Mo$_{3}$V$_{4}$Ti (P4/mmm, No. 123); r2SCAN; E$_{form}$ -0.07 eV/atom
Sn$_{4}$CuNi (P4/mmm, No. 123); r2SCAN; E$_{form}$ -0.01 eV/atom
Ta$_{2}$Zr$_{3}$Y$_{2}$C$_{6}$ (R$\bar{3}$m, No. 166); r2SCAN; E$_{form}$ -0.76 eV/atom
TiNi4Rh (F-43m); r2SCAN; E$_{form}$ -0.29 eV/atom
PtRh$_{2}$ (Pnma, No. 62); PET-OMat-S (machine-learned potential); E$_{form}$ -0.03 eV/atom
NpCdErO$_{6}$ (P4$_{2}$nm, No. 102); r2SCAN; E$_{form}$ -2.72 eV/atom
AlGaInN$_{3}$ (Cmc2$_{1}$, No. 36); PBEsol; E$_{form}$ -0.65 eV/atom
KF$_{2}$H (R$\bar{3}$m, No. 166); r2SCAN+rVV10; E$_{form}$ -2.44 eV/atom; vs measured: KF2H (I4/mcm): formation enthalpy -927.7 kJ/mol, or -2.404 eV/atom (298.15 K)
TlNb3O8 (Immm); r2SCAN; E$_{form}$ -2.65 eV/atom
BaRuF6 (R-3m); r2SCAN; E$_{form}$ -2.91 eV/atom
Zn7P10 (Fdd2); r2SCAN; E$_{form}$ -0.24 eV/atom
Ti2CrPd (P4/mmm); r2SCAN; E$_{form}$ -0.31 eV/atom
SnInCo (F$\bar{4}$3m, No. 216); LAK; E$_{form}$ 0.24 eV/atom
Ba3Lu4O9 (R32); MS0 (remark: doubtful: it includes the strain energy of another functional's geometry); E$_{form}$ -3.39 eV/atom
V$_{2}$Ta$_{2}$TiC$_{3}$ (R$\bar{3}$m, No. 166); r2SCAN; E$_{form}$ -0.70 eV/atom
Au$_{3}$CuRb$_{4}$O$_{8}$ (Cm, No. 8); HSE06; E$_{form}$ -0.80 eV/atom
MnLaBa$_{2}$Se$_{5}$ (Cmc2$_{1}$, No. 36); r2SCAN+rVV10; E$_{form}$ -1.90 eV/atom
EuZnGe (P63/mmc); r2SCAN+rVV10; E$_{form}$ -0.68 eV/atom
MgMnRhCu (I-4m2); r2SCAN; E$_{form}$ -0.30 eV/atom
Sc4Zr2C3S3 (C2/c); r2SCAN; E$_{form}$ -1.55 eV/atom
Eu2UF8 (I4/mmm); r2SCAN+U; E$_{form}$ -4.09 eV/atom
Ni$_{4}$VS$_{4}$ (I$\bar{4}$2m, No. 121); BLYP (remark: doubtful: it includes the strain energy of another functional's geometry); E$_{form}$ -0.47 eV/atom
Mn$_{4}$YLa$_{3}$Si$_{4}$ (P4mm, No. 99); r2SCAN; E$_{form}$ -0.62 eV/atom
HfPdCuGa2 (I-4m2); PET-OMat-S (machine-learned potential); E$_{form}$ -0.35 eV/atom